r²SCAN gives Ru2WAl [No. 123] a reflectivity at 450 nm of 52 %, a reflectivity at 550 nm of 52 %, a reflectivity at 633 nm of 56 % and a reflectivity at 650 nm of 57 %.

r²SCAN gives CaAuIn [No. 194] a reflectivity at 450 nm of 55 %, a reflectivity at 550 nm of 59 %, a reflectivity at 633 nm of 58 % and a reflectivity at 650 nm of 63 %.

r²SCAN predicts that Ni4ZnN [No. 15] has a reflectivity at 450 nm of 48 %, a reflectivity at 550 nm of 53 %, a reflectivity at 633 nm of 56 % and a reflectivity at 650 nm of 56 %.

r²SCAN gives Mg5In2 [Ibam] a reflectivity at 450 nm of 81 %, a reflectivity at 550 nm of 78 %, a reflectivity at 633 nm of 79 % and a reflectivity at 650 nm of 79 %.